First-principles data

crystal; symmetry; case; functional; result; measured
titanium orthosilicate; I-4m2, tetragonal; uniaxial strain ε = +2.4% along [110]; hybrid DFT (HSE06); computed E_gap 3.60 eV; -
Cr3BC; Cmcm, orthorhombic; -; DFT (r2SCAN); ρ 6.43 g/cm³; -
lanthanum cobalt manganite; R-3, rhombohedral; start: HSE06; DFT (HSE06); HSE06 generalized Kohn–Sham gap underlying the G₀W₀ calculation 2.48 eV; -
InYCl2; -; sheet, 2L, θ = 180°, Cl atop Cl; PBE+D3(BJ); "average DOS within approximately ±0.2 eV of the Fermi level 0.982 states/eV per atom; binding energy per unit area between the two layers 0.189 J/m2"; -
cubic barium fluoride; -; uniaxial strain ε = -2.4% along [001]; B3LYP; computed minimum vertical band gap 9.178 eV; unstrained BaF2 (fluorite, Fm-3m): smallest direct gap = 11.0 eV (single crystal, Γ15-Γ1 interband transition, above exciton peak, reflection spectra)
NaKSb2S4; P2/c, monoclinic; -; r2SCAN+rVV10; E_f -0.83 eV per atom; -
MoNb; Pm-3m, cubic; -; DFT (PBE); computed E_gap 0.00 eV; -
wurtzite magnesium selenide; -; -; HSE06@PBE; computed minimum vertical band gap 3.565 eV; MgSe (zinc blende, F-43m): band gap = 4.05 eV (300 K)
ZnBe3Zr2; P6_3/mmc, hexagonal; -; DFT (r2SCAN); "ρ 5.46 g/cm³; energy relative to competing phases 100 meV/atom; atomisation energy per atom 4.21 eV per atom; total DOS at the Fermi energy 0.44 per eV per atom"; -
ScLuS2; I4_1/amd, tetragonal; -; PBEsol with the coupling to phonons; Sommerfeld coefficient 8.07 mJ/(mol K²); -
IrCr3O8; Cmmm, orthorhombic; double counting: following, kelvin: 600; PBEsol+DMFT at 600 K; "proportion of states on the magnetic ions at the poorer edge of the DMFT band gap, defined as 0 if the gap is absent or set by a broad band 0.0 %; average long-lived magnetic moment of the Cr atoms from DMFT 2.7 Bohr magnetons"; -
Y2SiBr2; P-3m1, trigonal; -; r2SCAN+rVV10; "ρ 4.24 g/cm³; atomisation energy per atom 4.90 eV per atom"; -
LiSi4C2N3; Cmc2_1, orthorhombic; -; DFT (r2SCAN); "ρ 3.10 g/cm³; energy relative to competing phases 34 meV/atom; atomisation energy per atom 5.86 eV per atom"; -
ceria (CeO2); Fm-3m; +2% biaxial strain in the (001) plane; DFT (PBEsol); "strain energy per atom 11.97 meV/atom; direction-averaged in-plane stress σip (positive for tension) 7.566 GPa"; -
Ru2BaSb2; I4/mmm, tetragonal; element: Sb; PET-OMAD, harmonic (on a structure that the potential relaxed and DFT didn't); "lowest Γ-point optical phonon frequency from a machine-learned potential (negative if imaginary) 61 cm-1; ω_max(Γ) (MLIP, no LO-TO splitting) 242 cm-1; lowest cell-doubling zone-boundary phonon frequency (MLIP, imaginary modes shown as negative) 24 cm-1; frequency of the most unstable phonon mode with a machine-learned interatomic potential (negative, or 0 if all modes are stable) 0 cm-1; upper limit of the phonon spectrum predicted by an ML potential 244 cm-1; average phonon frequency from a machine-learning interatomic potential 140 cm-1"; -
VInBa2O6; Fm-3m, cubic; -; DFT (LDA); computed E_gap 1.68 eV; -
YScN2; R3m, rhombohedral; keeping the ScInN2 lattice; DFT (PBE); mh* (harmonic average over directions) 1.518 m_e; -
AgNa2As; Cmcm, orthorhombic; -; hybrid DFT (HSE06); computed E_gap 1.22 eV; -
Co2ZnSe4; P-3m1, trigonal; -; DFT (r2SCAN); net magnetic moment μ 0.00 μB per atom; -
CaRa2Cl6; Immm, orthorhombic; -; hybrid DFT (HSE06); computed Eg (direct) 6.37 eV; -
CuLuTe2; R3m, rhombohedral; -; hybrid DFT (HSE06); computed Eg (direct) 2.01 eV; -
CdBaSbH; P-3m1, trigonal; -; r2SCAN with independent particles and r2SCAN's gap; "high-frequency dielectric constant ε∞ in the independent-particle approximation 10.53; spread in the absorption edge across light polarizations 0.32 eV"; -
CuZrGe; Pnma, orthorhombic; -; DFT (PBE); E_f -0.60 eV per atom; -
UBaO2F4; P-1, triclinic; -; hybrid DFT (HSE06); computed E_gap 4.98 eV; -
TlIF4; I4/mcm; -; DFT (r2SCAN); "ρ 5.42 g/cm³; atomisation energy per atom 2.78 eV per atom"; -
zinc-blende aluminum phosphide; F-43m, cubic; under 6 GPa; PET-MAD-S 1.6 (machine-learned potential); "lattice thermal conductivity at 300 K, averaged over x, y and z 135.5 W/(m K); average lattice thermal conductivity of the isotopically pure crystal at 300 K 135.5 W/(m K)"; AlP (zincblende, F-43m) at ambient pressure: thermal conductivity = 90 W/(m K) (298 K)
CsAgCoF5; C2/c; -; DFT (r2SCAN); "largest altermagnetic band splitting 0.19 eV; average altermagnetic spin splitting 0.049 eV; energy by which the lowest altermagnetic ordering is favored over its best non-AM competitor 1.4 meV per magnetic atom"; -
SnNiKO4; C2/m, monoclinic; -; DFT (r2SCAN); "ρ 4.62 g/cm³; energy relative to competing phases 41 meV/atom; atomisation energy per atom 4.44 eV per atom"; -
KNaTl2Cl6; R3; -; r2SCAN+rVV10; computed E_gap 2.22 eV; -
BeB2C; R-3m, rhombohedral; -; time-dependent LDA; energy of the dominant peak in the electron energy-loss spectrum from time-dependent DFT 23.6 eV; -
MnKO2; Pmmn, orthorhombic; -; hybrid DFT (HSE06); "site magnetic moment (max.) 3.29 Bohr magnetons; μ0M 0.00 T; magnetic energy difference ΔE = E_other − EFM (lowest-energy other order) -55 meV per magnetic atom"; -
Ga3NP2; I-4m2; -0.75% biaxial strain in the (001) plane; PET-OMat-S (machine-learned potential); "strain energy per atom 1.011 meV/atom; direction-averaged in-plane stress σip (positive for tension) -1.221 GPa"; -